Calculated properties

We ran HSE on SnGaI2Cl (Cmcm, #63) and found that its computed least direct gap is 2.51 eV, its computed band gap with spin-orbit coupling is 2.21 eV and its computed least direct gap with spin-orbit coupling is 2.24 eV. When In3PtCa2 (P63/mmc, #194) is calculated with r²SCAN, the mean Bader basin volume (Ca) is 15.1 Å³, the mean Bader basin volume (Pt) is 30.4 Å³ and the mean Bader basin volume (In) is 26.7 Å³. We ran r²SCAN on Heusler Ni2LiGe (Fm-3m, #225) and found that its superconducting temperature at other mu star (0.10) is 0.30 K and its superconducting temperature at other mu star (0.16) is 0.00 K. We ran r2SCAN+rVV10 on C5H12ClGaO (P21/c, #14) and found that its electrons per atom (filled shells, Ga 4s) is 0.8, its band centre from the valence band top (filled shells, Ga 4s) is -5.58 eV, its electrons per atom (filled shells, Ga 4p) is 1.0, its band centre from the valence band top (filled shells, Ga 4p) is -3.30 eV, its electrons per atom (filled shells, H 1s) is 0.8 and its band centre from the valence band top (filled shells, H 1s) is -4.85 eV. When free holes in ZnYPO (R-3m, #166) is calculated with HSE06 with spin–orbit coupling, the Seebeck coefficient at 600 K (doping 1e+18 per cm³) is 600 μV/K, the Seebeck coefficient at 600 K (doping 1e+19 per cm³) is 402 μV/K, the Seebeck coefficient at 600 K (doping 1e+20 per cm³) is 209 μV/K and the Seebeck coefficient at 600 K (doping 1e+21 per cm³) is 45 μV/K. We ran HSE on Fr2NaBi (P63/mmc) and found that its computed band gap is 0.28 eV. We ran r2SCAN with spin–orbit coupling on ZnNaCsS2 (C2/c, #15) and found that its r2SCAN gap with the coupling is 3.18 eV. When Pd9Zr2Ge (P4/mmm, #123) is calculated with r²SCAN, the quadrupole coupling size (Ge) is 2.70 MHz and the highest NQR line (Ge) is 0.450 MHz. When Sn2TaZrS8 (P2/m, #10) is calculated with LDA (remark: doubtful: it includes the strain energy of another functional's geometry), the formation energy is -1.07 eV per atom. When TaNbW14 (Cmmm) is calculated with r²SCAN, the reflectance (450 nm) is 52 %, the reflectance (550 nm) is 54 %, the reflectance (633 nm) is 58 % and the reflectance (650 nm) is 59 %. When aluminium thiophosphate (I222, #23) (for T = 300 K) is calculated with r2SCAN+rVV10, the median speed (heat carriers along the best direction) is 5.0 km/s and the median lifetime (heat carriers along the best direction) is 3.7 ps. We ran GGA-PBEsol on PtNiGd2Cd2Ge4 (C222, #21) and found that its bulk modulus is 104 GPa.